* CoNiCuAl2 (space group P3m1): EAM (force field) (remark: without LO-TO splitting) highest-frequency Γ mode without LO–TO splitting 330 cm^-1